Simulation summary

Compound & Symmetry & System & Functional & Remark & Result \\
\hline
Rb5TaTl2As4 & Pnma, orthorhombic & - & r2SCAN+rVV10 & - & main component Vzz of the EFG tensor at Ta -3.69 ×10²¹ V/m²; ηQ(Ta) 0.62; magnitude of CQ(Ta) 283 MHz; highest pure quadrupole resonance frequency of tantalum 58.2 MHz \\
B3N2P & I-4m2 & -0.75% biaxial strain in the (110) plane & HSE06 & - & theoretical smallest direct gap 2.623 eV \\
AlTi4S8 & R-3m & - & HSE06 & - & theoretical Eg (direct) 0.37 eV \\
non-crystalline Al50N50 & - & Hf substitutional on Al, site average & HSE06 & this method failed its lab check in oxides; a learned potential made the glass & trap level Et − Ev (+1/0) 3.01 eV; trap depth Ec − Et (+1/0) 0.51 eV; trap level Et − Ev (0/-1) 3.03 eV; trap depth Ec − Et (0/-1) 0.49 eV \\
Zr2Ni2GaBi & I-42d, tetragonal & p-type conduction & r2SCAN + spin-orbit coupling & The undoped crystal's own electrons and holes change the coefficient by 10 μV/K or more up to 10¹⁹ per cm³ at 600 K and up to 10²⁰ at 900 K, and the second set's often at heavier doping and lower temperature too. Those values, of which some even have their sign reversed, hang on the gap, and on giving electrons and holes the same relaxation time. HSE06 gives these bands a gap of 0.60 eV & Seebeck coefficient (1e+18 cm⁻³ doping, 300 K) 651 uV/K; Seebeck coefficient (1e+19 cm⁻³ doping, 300 K) 453 uV/K; Seebeck coefficient (1e+20 cm⁻³ doping, 300 K) 257 uV/K; Seebeck coefficient (1e+21 cm⁻³ doping, 300 K) 86 uV/K \\
GeSiS3 & P21/c & As on Ge's site & HSE06 & further charges may be stable & trap level Et − Ev (+1/-1) 1.66 eV; trap depth Ec − Et (+1/-1) 1.24 eV \\
Ba3Pt7Cu2 & R-3m & - & r2SCAN & - & theoretical band gap Eg 0.0 eV \\
Ta3V2BeSi3 & Pnma, orthorhombic & - & r2SCAN & - & density 9.64 g cm⁻³; energy relative to competing phases 116 meV/atom; cohesive energy 6.18 eV/atom; density of states at the Fermi energy 0.48 per eV per atom \\
LaSn3(110)/Au(110) stack, coincidence cell 2 & - & - & r2SCAN+rVV10 & - & work of separation W_sep 2.24 J m⁻²; shortest distance across the interface 2.65 Å; contact potential -1.74 eV \\
Sr2P2S6 & P21/c, monoclinic & - & r2SCAN & - & cell volume per atom 24 Å³ per atom \\
K3GdSb2O6 & P-3m1, trigonal & - & HSE06 & - & theoretical Eg (direct) 4.23 eV; theoretical Eg^SOC 3.77 eV \\
Sc2GeSe4 & P1, triclinic & P1 configuration, 61% heteroatomic pairs & PET-OMat-S (machine-learned potential) & - & bulk modulus 47 GPa \\
rhombohedral Al4C3 & R-3m, rhombohedral & - & PBEsol & - & theoretical smallest direct gap 1.921 eV \\
La2ZnSi & Imm2, orthorhombic & - & r2SCAN & - & CIELAB lightness 81; redness (a*) -1; color parameter b* 3; CIE 1976 a,b chroma 3 \\
monoclinic GaAlO3 & - & N substitutional on O, 4i site at (0.5, 0, 0.24) & r2SCAN with HSE06 band edges & - & zero-phonon line energy E_ZPL for capture of a hole by the defect with charge -1 3.14 eV; relaxation energy E_rel (hole capture, initial charge -1) 1.09 eV; mean phonon energy Eph for capture of a hole by the -1 charge state 66 meV; lower bound on the Huang–Rhys factor S for hole capture in charge state -1 16.4; classical activation energy for non-radiative capture of a hole by the defect with charge -1 0.97 eV; luminescence band maximum for radiative capture of a hole by the defect with charge -1 2.06 eV \\
LiTaN2 & I-42d, tetragonal & - & r2SCAN & - & density 6.83 g cm⁻³; energy relative to competing phases 113 meV/atom; cohesive energy 5.94 eV/atom \\